Calculated properties

With r²SCAN, we obtain for BaCuZn12 [Fm-3c] a cell volume V of 1788 Å³ and a number of atoms in the cell of 112.

With r²SCAN, we obtain for ilmenite CdSnO3 [R-3] a unit cell volume (hexagonal axes) of 390.1 Å³, a number of formula units Z of 6 and a volume per atom of 13.00 Å³.

With PBE+D3(BJ), we obtain for InNaSe₂ [#166] a volume of the unit cell (hexagonal axes) of 283.4 Å³ and a number of atoms in the cell of 12.

With SevenNet-0 (machine-learned potential), we obtain for Al₂Zn₂Y [#139] a unit cell volume (10 atoms) of 185.6 Å³.

With r²SCAN, we obtain for AlV₃C₂ [#194] a unit cell volume (Z = 2) of 130.6 Å³ and a volume per atom of 10.88 Å³.

With GGA-PBEsol, we obtain for Mg4W3TeO16 [C2] a volume of the conventional unit cell of 527.4 Å³, a number of formula units Z of 2 and a volume per atom of 10.99 Å³.

Calculations on KAsSe₃ [#71] with GGA-PBEsol yield a unit cell volume (20 atoms) of 580.8 Å³ and a volume per atom of 29.04 Å³.

With r2SCAN+U, we obtain for Ni₁₃Sr₁₈O₄₂ [#1] a unit cell volume of 926.4 Å³ and a number of formula units Z of 1.

Calculations on TaP₂ [#12] with PET-OMAD-S (machine-learned potential) yield a unit cell volume (Z = 4) of 186.8 Å³ and a volume per atom of 15.57 Å³.

Calculations on KLa4Ti12Bi18 [Cmmm] with r2SCAN+rVV10 yield a unit cell volume of 1812 Å³, a number of atoms in the cell of 70 and a volume per atom of 25.89 Å³.

With r²SCAN, we obtain for Eu4GeSTe4 [I4mm] a unit cell volume (20 atoms) of 647.8 Å³.

Calculations on Hf8AlGaGe2B4 [Imm2] with r²SCAN yield a cell volume V (32 atoms) of 555.4 Å³.

With r²SCAN, we obtain for WNiBa₂O₆ [#225] a unit cell volume (Z = 4) of 525.6 Å³.

Calculations on Pt₂Ni₃ [#2] with r²SCAN yield a volume of the conventional unit cell (Z = 2) of 127.3 Å³.

With PET-OMat-S (machine-learned potential), we obtain for MgZn2O3 [I-4m2] a volume of the unit cell of 148.1 Å³ and a number of atoms in the cell of 12.

Calculations on MoCdSrBaO₆ [#216] with vdW-DF-C09 yield a conventional cell volume (Z = 4) of 562.4 Å³ and a volume per atom of 14.06 Å³.

Calculations on BaSnSSe [Pmm2] with r²SCAN yield a volume of the unit cell (Z = 1) of 127.8 Å³.

With SevenNet-l3i5+D3(BJ) (machine-learned potential), we obtain for In₂MgS₄ [#186] a unit cell volume (Z = 2) of 327.7 Å³.

With GGA-PBEsol, we obtain for hcp Cd [#194] a volume of the unit cell (2 atoms) of 41.55 Å³.

Calculations on Ti2Au2AlTl [P-4m2] with PET-OMat-S+D3(BJ) (machine-learned potential) yield a cell volume (Z = 1) of 117.6 Å³ and a volume per atom of 19.60 Å³.

With GGA-PBEsol, we obtain for Tl₂GeF₆ [#164] a unit-cell volume (9 atoms) of 141.5 Å³.

With r²SCAN, we obtain for Os₂LiRbO₆ [#194] a unit-cell volume of 266.6 Å³ and a number of formula units Z of 2.

With HSE, we obtain for CdP₂ [#33] a conventional cell volume of 281.8 Å³ and a number of formula units Z of 4.

With GGA-PBE, we obtain for chalcopyrite InAgSe₂ [#122] a cell volume V of 463.5 Å³ and a number of formula units Z of 4.